First-principles data

Cu1 Lu3 Sb2 Te2 (space group P-4m2) was studied in DFT (r2SCAN), where its lowest ω_opt(Γ) (< 0 if imaginary) equals 19.15 1/cm.

Within hybrid DFT (HSE06), Rh2CuSn (space group Fm-3m) (on the lattice of Rh2CuGe) is found to have a lowest ω_opt(Γ) (< 0 if imaginary) of 230.6 1/cm.

Within PET-OMat-S (machine-learned potential), Pt2CuGa2 (space group P-3m1) is found to have a lowest ω_opt(Γ) (< 0 if imaginary) of 78.18 1/cm.

Within PET-OMAD-S+D3(BJ) (machine-learned potential), Ag1 Au1 Li2 S4 Sn1 (space group I222) (remark: doubtful: it relaxed to a cell whose proportions differ from the given one's by over 8%) is found to have a lowest ω_opt(Γ) (< 0 if imaginary) of -58.28 1/cm.

GaAl2As2Sb (space group I-4m2) was studied in PET-OMat-S (machine-learned potential), where its lowest ω_opt(Γ) (< 0 if imaginary) equals 64.97 1/cm, its lattice thermal conductivity at room temperature, averaged over x, y and z equals 26.10 W/mK, its κL perpendicular to c at room temperature equals 29.05 W/mK and its mean κ_lat of the monoisotopic crystal at room temperature equals 26.48 W/mK.

Within PET-OMAD-S (machine-learned potential), In6 Ir1 (space group P4/mmm) ((001) plane strained biaxially by -1%) is found to have a lowest ω_opt(Γ) (< 0 if imaginary) of 34.16 1/cm.

As3 Ga5 N2 (space group Imm2) was studied in DFT-PBEsol, where its lowest ω_opt(Γ) (< 0 if imaginary) equals 65.78 1/cm.

Within DFT (r2SCAN), Ag1 Br6 Na1 Sn2 (space group R3) (with the lattice vectors of AgNaSn2Cl6) is found to have a lowest ω_opt(Γ) (< 0 if imaginary) of 31.55 1/cm.

Mg4 S5 Se3 Zn4 (space group P3m1) was studied in PET-MAD-S 1.6 (machine-learned potential), where its lowest ω_opt(Γ) (< 0 if imaginary) equals 25.83 1/cm, its lattice thermal conductivity at room temperature, averaged over x, y and z equals 10.06 W/mK, its κL perpendicular to c at room temperature equals 11.90 W/mK, its c-axis component of the lattice thermal conductivity tensor at room temperature equals 6.381 W/mK and its mean κ_lat of the monoisotopic crystal at room temperature equals 10.54 W/mK.

Within rVV10, Ag1 Au1 Br2 Cl2 (space group P-1) ((001) plane strained biaxially by -3%) is found to have a lowest ω_opt(Γ) (< 0 if imaginary) of 26.03 1/cm.

Within DFT (r2SCAN), Au1 Ba1 F6 Na1 (space group C2) is found to have a lowest ω_opt(Γ) (< 0 if imaginary) of 47.81 1/cm.

B20 PtAl was studied in SevenNet-0 (machine-learned potential), where its lowest ω_opt(Γ) (< 0 if imaginary) equals 65.58 1/cm.

Within SevenNet-l3i5+D3(BJ) (machine-learned potential), F5 N2 P1 (space group P1) (pressurized to 1.5 GPa) (remark: doubtful: it relaxed to a cell whose proportions differ from the given one's by over 8%) is found to have a lowest ω_opt(Γ) (< 0 if imaginary) of 49.50 1/cm.

Within DFT-PBEsol, Cr1 Mn2 Ni1 (space group Fm-3m) ((001) plane strained biaxially by +2.4%) (remark: doubtful) is found to have a lowest ω_opt(Γ) (< 0 if imaginary) of 211.7 1/cm.

Within EAM (force field), W3Fe5 (space group P4/mmm) is found to have a lowest ω_opt(Γ) (< 0 if imaginary) of 75.93 1/cm.

Within PBEsol+D3, K1 Mg4 Sb3 (space group R-3m) is found to have a lowest ω_opt(Γ) (< 0 if imaginary) of 54.66 1/cm.

Within PET-OMat-S (machine-learned potential), Cr3 Te4 (space group R-3) is found to have a lowest ω_opt(Γ) (< 0 if imaginary) of 67.11 1/cm.

Within DFT-PBEsol, Na1 O2 Rb1 Zn1 (space group C2/c) (with the lattice vectors of KNaZnO2) is found to have a lowest ω_opt(Γ) (< 0 if imaginary) of 54.37 1/cm.

Within DFT-PBEsol, Co1 Ga1 Ru1 Ti1 (space group F-43m) (pressurized to 8 GPa) is found to have a lowest ω_opt(Γ) (< 0 if imaginary) of 243.4 1/cm.

Al5 Co1 La1 (space group P4/mmm) was studied in hybrid DFT (HSE06), where its lowest ω_opt(Γ) (< 0 if imaginary) equals 135.8 1/cm.

Within DFT (r2SCAN), I4 In1 K2 Tl1 (space group P2/m) is found to have a lowest ω_opt(Γ) (< 0 if imaginary) of 21.69 1/cm, an average electronic part of the relative permittivity of 3.817 and a long-wavelength refractive index n∞ averaged over polarisation directions of 1.954.

Within DFT (r2SCAN), Ga4BSb5 (space group R3m) is found to have a lowest ω_opt(Γ) (< 0 if imaginary) of 36.58 1/cm.

Within DFT (r2SCAN), Ag1 At4 In1 (space group I-4) is found to have a lowest ω_opt(Γ) (< 0 if imaginary) of 20.93 1/cm.

C3H6N8 (space group P-1) was studied in r²SCAN+D3(BJ), where its lowest ω_opt(Γ) (< 0 if imaginary) equals 51.60 1/cm.

Cd2 Ir1 (space group Fm-3m) was studied in DFT-PBEsol, where its lowest ω_opt(Γ) (< 0 if imaginary) equals 136.4 1/cm, its electron-phonon coupling constant λ equals 0.132 and its mean free path le of conduction electrons at room temperature equals 26.93 nm.

Within DFT-PBEsol, Br3 Cl1 Cs2 Hg1 (space group Immm) ((100) plane strained biaxially by +1%) is found to have a lowest ω_opt(Γ) (< 0 if imaginary) of 27.42 1/cm, an average electronic part of the relative permittivity of 3.768 and a long-wavelength refractive index n∞ averaged over polarisation directions of 1.941.

Within DFT-PBEsol, PtCuAl2 (space group I-4m2) is found to have a lowest ω_opt(Γ) (< 0 if imaginary) of 130.6 1/cm, a phonon-limited basal-plane resistivity at room temperature of 6.965 μΩ cm, a c-axis resistivity due to electron-phonon scattering at room temperature of 14.38 μΩ cm, an electron-phonon coupling constant λ of 0.240 and a mean free path le of conduction electrons at room temperature of 18.65 nm.

Ag1 Cu4 Y1 (space group F-43m) was studied in DFT-PBEsol, where its lowest ω_opt(Γ) (< 0 if imaginary) equals 111.0 1/cm, its electron-phonon coupling constant λ equals 0.286 and its mean free path le of conduction electrons at room temperature equals 7.459 nm.

fluorite-type strontium bromide was studied in hybrid DFT (HSE06), where its lowest ω_opt(Γ) (< 0 if imaginary) equals 99.99 1/cm.

Hf5 S6 Ti1 (space group P-62m) ((0001) plane strained biaxially by +1%) was studied in hybrid DFT (HSE06), where its lowest ω_opt(Γ) (< 0 if imaginary) equals 128.5 1/cm.

infinite-layer SrCuO2 (space group P4/mmm) was studied in PET-OMAD-S (machine-learned potential), where its lowest ω_opt(Γ) (< 0 if imaginary) equals 142.1 1/cm.

Within DFT (r2SCAN), Be5 Cd1 Hg1 S7 (space group R3m) is found to have a lowest ω_opt(Γ) (< 0 if imaginary) of 25.85 1/cm, an average electronic part of the relative permittivity of 5.556 and a long-wavelength refractive index n∞ averaged over polarisation directions of 2.357.